DFT results

HfIrSn in F-43m by r²SCAN -> formation energy from the elements -0.79 eV/atom
BaNdGaO4 in P212121 by r²SCAN -> hydrostatic piezoelectric coefficient d_h 0.0 pC/N, maximum shear piezoelectric coefficient 3.1 pC/N, maximum thickness-shear mode (TSM) coupling k² 0.0 %
Lu2AgCuSe4 in P2/m by r²SCAN -> crystal density 7.65 g/cm3, decomposition energy (negative if stable) 11 meV/atom, atomization energy per atom 4.55 eV/atom
ZrOs in Pm-3m by PBE -> bulk modulus K 210 GPa